When BiSbTe3 (No. 12) (temperature: 600, bands: hse06, carriers: electrons, doping: 19) is calculated with strained cells' stresses (r2SCAN+rVV10), the longitudinal modulus, as AMSET was given it is 47 GPa. We ran r2SCAN+rVV10 with HSE06 band edges on I4/mmm Sr4P2O(101) on P212121 BaSiO3(001) and found that its valence offset (film less substrate) is 4.01 eV and its conduction offset (film less substrate) is -0.545 eV. We ran r²SCAN on Cu2Ga2Se3Te (No. 5) and found that its electron density of states mass is 0.082 m_e, its effective density of conduction states at 300 K is 5.9e+17 per cm³, its distance to the next conduction band is 1.44 eV, its hole mass is 0.59 m_e, its hole density of states mass is 0.72 m_e and its effective density of valence states at 300 K is 1.5e+19 per cm³. When Pm-3m FeRh(111) on R-3m GaGeTe(0001) is calculated with r2SCAN+rVV10, the shortest distance across is 2.75 Å and the interface dipole is 0.569 eV. When anti-Ruddlesden–Popper As2Ca4O is calculated with r2SCAN+rVV10, the density is 3.46 g/cm³, the energy above competing phases is -54 meV/atom and the cohesive energy is 4.53 eV/atom. When O on Se's site in FeSbSe (P21/c) is calculated with r2SCAN with HSE06 band edges, the zero phonon line (hole capture at charge +1) is 0.64 eV, the relaxation energy (hole capture at charge +1) is 0.18 eV, the mean phonon energy (hole capture at charge +1) is 25 meV, the lower bound on the Huang Rhys factor (hole capture at charge +1) is 7.2, the classical barrier to nonradiative capture (hole capture at charge +1) is 0.30 eV and the emission peak if radiative (hole capture at charge +1) is 0.46 eV. When the (100) facet of KCO2H (No. 63) (8.8 Å film) is calculated with HISS, the surface electron affinity is 1.7 eV. We ran r2SCAN+rVV10 on AuBa2P (No. 11) and found that its bulk modulus is 39 GPa.